CaTiO3 (space group P4mm) by PBE -> cell volume V (Z = 1) 63.71 Å³, volume per atom 12.74 Å³
AgLa2O2 (space group I4/mmm, no. 139) by r2SCAN -> cell volume 219.8 Å³, number of atoms in the cell 10
AgZnInTe3 (space group I-42d) by r²SCAN+rVV10 -> volume of the unit cell 1515 Å³, number of formula units Z 8
Hf4SiC (space group Imma, no. 74) by PBEsol -> volume of the conventional unit cell (Z = 4) 448.5 Å³